Within r²SCAN, CaMgGa2 (space group Fm-3m) is found to have a formation energy of -0.34 eV/atom.

PuIr3B2 (space group #191) was studied in r²SCAN, where its formation energy equals -0.67 eV/atom.

RbK2O(NO2) (space group #108) was studied in r²SCAN, where its formation energy equals -1.05 eV/atom.

Within r²SCAN, CaPbIn2O6 (space group #146) is found to have a formation energy of -1.88 eV/atom.

Within optB88-vdW, Cu2MnSiSe4 (space group I-42m) is found to have a formation energy of -0.31 eV/atom.

SrCa2As2 (space group P-3m1) was studied in RPA@r²SCAN, where its formation energy equals -1.32 eV/atom.

Within r²SCAN, Nb4InC3 (space group #194) is found to have a formation energy of -0.63 eV/atom.

YZr2Rh3 (space group #123) was studied in r²SCAN, where its formation energy equals -0.84 eV/atom.